At the r2SCAN level, trigonal Pd9Ca3B2As (P-3m1, no. 164) shows an ε′(633 nm) of -1.4 and an imaginary dielectric function ε_2(633 nm) of 16. According to HSE06, Li3InAs2 (Ibam) has a calculated min. direct gap of 1.22 eV and a calculated E_g (with SOC) of 0.77 eV. At the r2SCAN+rVV10 level, tetragonal MoRb2F4Br2 (I4/mmm, no. 139) (remark: doubtful) shows a hole eff. mass (directional harmonic avg.) of 2.223 mₑ. At the PET-OMAD-S (machine-learned potential) level, hexagonal Sc2CsRbS4 (P-6m2, no. 187) shows a lowest zone-center optical phonon frequency (negative if imaginary) of 56.47 cm-1. According to HSE06, rhombohedral ordered Mg0.5Zn0.5Se (R3m, no. 160) (-3.6% (0001) biaxial strain, out-of-plane dimension fixed) has a calculated band-gap energy of 3.00 eV. According to HISS, C13H9NSe (P212121) (at 4 GPa) has a calculated band-gap energy of 3.17 eV. According to r2SCAN+rVV10, tetragonal Bi2La2Ba2P (I4/mmm, no. 139) has a bare intraband plasma frequency ħω_p of 2.00 eV, a smallest principal Drude plasma energy ħω_p of 1.13 eV, a lowest volume plasmon energy E_p of 9.93 eV, a solar absorptance at zero transmittance of 65 %, a visible light transmittance of a 10 nm film of 36 % and a width of the hyperbolic region of 0.00 eV. At the HSEsol level, NiAs-type TiS shows a lowest zone-center optical phonon frequency (negative if imaginary) of 269.8 cm-1.